Bi$_{2}$CuFeO$_{6}$ (R3, rhombohedral) was studied in r²SCAN+U and HSE06 (remark: signs depend on the cell's orientation), where its d11 coefficient equals -3.4 pC/N, its d14 coefficient equals 4.7 pC/N, its d15 coefficient equals 52.6 pC/N, its d22 coefficient equals 16.2 pC/N, its d31 coefficient equals 2.5 pC/N and its d33 coefficient equals 17.4 pC/N. LiAgTcCl$_{6}$ (P$\bar{3}$1c, trigonal) was studied in r2SCAN meta-GGA, where its max. atomic-sphere spin moment m$_{s}$ equals 2.04 μ_B. Within r²SCAN+rVV10, the hexagonal C (0001)/Pd (111) interface is found to have a work of separation of 0.624 J m⁻², a shortest interfacial contact distance of 2.94 angstrom and a contact potential difference Φ(C) − Φ(Pd) of -1.13 eV. Within r2SCAN meta-GGA, La2O(CN2)2 (C2/c) is found to have an electron DOS effective mass of 2.7 mₑ, a N$_{C}$ (300 K) of 1.1e+20 cm⁻³, an energy of the next conduction band above the lowest one of 0.19 eV, an effective hole mass of 2.0 mₑ, a density of states effective mass of holes of 5.1 mₑ and an effective density of states at the valence band edge at 300 K of 2.9e+20 cm⁻³.